First-principles data

Formula	Symmetry	Theory	Result
WO3	P-3c1	DFT (r2SCAN)	unit cell volume 685.4 Å³; number of atoms in the cell 48; volume per atom 14.28 Å³
GaYN₂	P4̄m2, No. 115	DFT-PBEsol	unit cell volume 57.74 Å³; number of formula units Z 1
Au₃RhTi₄	I4/mmm, No. 139	SevenNet-0 (machine-learned potential)	unit cell volume (Z = 2) 266.4 Å³; volume per atom 16.65 Å³
ZrTi₃O₈	I4̄2m, No. 121	DFT-PBEsol	unit cell volume 242.9 Å³; number of formula units Z 2